Computed values

formula	space group	method	remark	net moment per formula unit [μB]
Ag₃Sn₅P₆	I4̄3m	r²SCANh	-	0.00
CsZnBi	P4/nmm	r²SCAN+rVV10	-	0.00
HfZrMoS₆	P3̄1c	HSE06+D3(BJ)	doubtful: the cells may be in different spin or electronic states, so their differences needn't come from the stated change; another spin order may be lower	2.00
Ti₆Co₄CuAg	I4/mmm	r²SCAN	another spin order may be lower	5.08
ZrPt₃	I4/mmm	r²SCAN	-	0.00
Ni₂MnSnO₆	R3	r²SCAN+U	-	3.0
Ti3TaN2	Cmcm	r²SCAN	-	0.00
Sr3CaCr4O12	Pm	PBE+U	-	0.00